orthorhombic Ni$_3$Au$_2$Cd$_3$ [Pmmm, orthorhombic] by SevenNet-l3i5 (machine-learned potential) → conventional cell volume (8 atoms) 130.2 Å³
hexagonal ScTa$_3$Zr$_2$ [P$\bar{6}$2m, hexagonal] by DFT (PBEsol) → conventional cell volume 118.6 Å³, number of formula units Z 1
monoclinic Zn$_7$S$_3$Te$_3$Se [Cm, monoclinic] by Stillinger-Weber (force field) → conventional cell volume 671.5 Å³, number of atoms in the cell 28
2H-tantalum disulfide [P6$_3$/mmc, hexagonal] by DFT-LDA → conventional cell volume 106.5 Å³, number of formula units Z 2
monoclinic Sc$_2$AlGaO$_6$ [Cm, monoclinic] by SevenNet-0 (machine-learned potential) → conventional cell volume 237.3 Å³, number of atoms in the cell 20
Al4Si [I4/m] by DFT (r2SCAN) → conventional cell volume (10 atoms) 154.1 Å³
rocksalt magnesium sulfide [Fm$\bar{3}$m, cubic] by PET-MAD (a learned potential that was trained on r2SCAN), at its own relaxed structure and not DFT's → conventional cell volume 141.2 Å³, number of atoms in the cell 8
tetragonal Pb$_2$TiHfO$_6$ [P4/mmm, tetragonal] by DFT (r2SCAN) → conventional cell volume 131.3 Å³, number of atoms in the cell 10
MgBiS2I [C2/m] by hybrid DFT (HSE06) → conventional cell volume 518.7 Å³, number of atoms in the cell 20
tetragonal InGa$_2$BN$_4$ [P$\bar{4}$m2, tetragonal] by GFN1-xTB (tight binding) → conventional cell volume 92.43 Å³, number of atoms in the cell 8, volume per atom 11.55 Å³
tetragonal BaZnIn$_3$ [I4mm, tetragonal] by DFT (PBEsol) → conventional cell volume (10 atoms) 264.9 Å³
tetragonal CsNaZn$_2$P$_2$ [P4mm, tetragonal] by hybrid DFT (HSE06) → conventional cell volume 148.6 Å³, number of formula units Z 1
monoclinic Al$_2$Ga$_2$GeSb$_2$Te [C2, monoclinic] by DFT-LDA → conventional cell volume (Z = 2) 430.9 Å³
wurtzite cadmium selenide by Stillinger-Weber (force field) → conventional cell volume 110.7 Å³, number of atoms in the cell 4, volume per atom 27.68 Å³
NaIrO3 [R-3] by DFT (r2SCAN) → conventional cell volume (hexagonal axes, Z = 6) 375.3 Å³, volume per atom 12.51 Å³
TiNF [F-43m] by PET-MAD-S 1.6 (machine-learned potential) → conventional cell volume 117.3 Å³, number of atoms in the cell 12
tetragonal Ca$_5$PdAg$_4$ [P4/mmm, tetragonal] by DFT-LDA → conventional cell volume (10 atoms) 221.8 Å³, volume per atom 22.18 Å³
monoclinic Ga$_2$Sb$_2$Se$_3$Te$_3$ [C2/m, monoclinic] by DFT-LDA → conventional cell volume 533.1 Å³, number of formula units Z 2, volume per atom 26.66 Å³
orthorhombic HgCd$_3$S$_2$Se$_2$ [Pmm2, orthorhombic] by DFT (PBEsol) → conventional cell volume 212.3 Å³, number of formula units Z 1
MgZnO2 [C2/m] by DFT-LDA → conventional cell volume (24 atoms) 225.2 Å³, volume per atom 9.384 Å³
tetragonal MgTiSe$_3$ [P4mm, tetragonal] by rev-vdW-DF2 → conventional cell volume (Z = 1) 142.5 Å³
triclinic TaNbAs$_2$P$_2$ [P$\bar{1}$, triclinic] by r2SCAN+D3(BJ)-ATM → conventional cell volume (12 atoms) 203.6 Å³, volume per atom 16.97 Å³
MnS2 [Pa-3] by DFT (PBEsol) → conventional cell volume 160.6 Å³, number of atoms in the cell 12
MnCu2Sb [Fm-3m] by DFT (r2SCAN) → conventional cell volume 247.6 Å³, number of formula units Z 4, volume per atom 15.47 Å³